Computed values

orthorhombic CuInNO (Pmc2₁, no. 26) by DFT (PBEsol) → volume of the conventional unit cell (8 atoms) 106.4 Å³, volume per atom 13.29 Å³
tetragonal SmSbTe (P4/nmm, no. 129) by DFT (PBE) → volume of the conventional unit cell 181.7 Å³, number of atoms in the cell 6
GdY2N3 (P-3m1) by MACE-MPA-0 (machine-learned potential) → volume of the conventional unit cell 90.52 Å³, number of formula units Z 1
BaCa (Pm-3m) by SevenNet-0 (machine-learned potential) → volume of the conventional unit cell 103.9 Å³, number of formula units Z 1
GaAlNAs (P3m1) by revPBE → volume of the conventional unit cell (4 atoms) 70.87 Å³, volume per atom 17.72 Å³
trigonal Mg₂Y₃Al (P3̄m1, no. 164) by SevenNet-l3i5 (machine-learned potential) → volume of the conventional unit cell (Z = 1) 155.4 Å³
orthorhombic CsAg₂F₇ (Pbcn, no. 60) by r2SCAN meta-GGA → volume of the conventional unit cell (40 atoms) 755.6 Å³
HfTiBr6 (P-31m) by rev-vdW-DF2 → volume of the conventional unit cell 232.2 Å³, number of formula units Z 1
tetragonal ordered BaS₀.₅Se₀.₅ (P4/mmm, no. 123) by r2SCAN meta-GGA → volume of the conventional unit cell 139.9 Å³, number of atoms in the cell 4
KTlS (P3m1) by r2SCAN meta-GGA → volume of the conventional unit cell (3 atoms) 96.13 Å³
LiBeAs (P63/mmc) by revPBE → volume of the conventional unit cell (Z = 2) 97.05 Å³, volume per atom 16.18 Å³
orthorhombic Ca₂BiCrO₆ (Cmc2₁, no. 36) by r²SCAN+U → volume of the conventional unit cell 581.2 Å³, number of formula units Z 4, volume per atom 14.53 Å³
trigonal Pb₃Zn₃S₂Se₄ (P3m1, no. 156) by PET-MAD-S 1.6 (machine-learned potential) → volume of the conventional unit cell (Z = 1) 343.6 Å³
tetragonal LaMg₂Si₂ (I4/mmm, no. 139) by r2SCAN meta-GGA → volume of the conventional unit cell 216.7 Å³, number of atoms in the cell 10
hexagonal Sr₃(BO₃)P (P6₃/mmc, no. 194) by r2SCAN meta-GGA → volume of the conventional unit cell (16 atoms) 305.6 Å³
monoclinic Y₂Fe₂In (P2/m, no. 10) by DFT-LDA → volume of the conventional unit cell 96.62 Å³, number of formula units Z 1
cubic SrCd₅ (F4̄3m, no. 216) by DFT-LDA → volume of the conventional unit cell (Z = 4) 550.5 Å³
orthorhombic ZrReB (Pmma, no. 51) by r2SCAN meta-GGA → volume of the conventional unit cell (Z = 6) 247.3 Å³
rhombohedral In₃Ga₃Al₂Sb₈ (R3m, no. 160) by DFT (PBEsol) → volume of the conventional unit cell (hexagonal axes) 1486 Å³, number of formula units Z 3
CaCu5-type GdCo₅ by r2SCAN meta-GGA → volume of the conventional unit cell (Z = 1) 83.16 Å³, volume per atom 13.86 Å³
cubic AcGaO₃ (Pm3̄m, no. 221) by r2SCAN meta-GGA → volume of the conventional unit cell (Z = 1) 61.35 Å³
tetragonal EuMnSbH (P4/nmm, no. 129) by r2SCAN meta-GGA → volume of the conventional unit cell 160.6 Å³, number of formula units Z 2
trigonal ordered MoS₀.₂₅Se₁.₇₅ (P3m1, no. 156) by rev-vdW-DF2 → volume of the conventional unit cell (12 atoms) 241.8 Å³
gadolinium aluminate perovskite (Pnma, no. 62) by optB86b-vdW → volume of the conventional unit cell 209.0 Å³, number of atoms in the cell 20